[DFT-r2SCAN] La3Y2LuO9 [P3m1] (remark: doubtful: the result may have an error that comes from the set-up or the analysis): longest distance from Y to its first shell of neighbours = 2.562 Å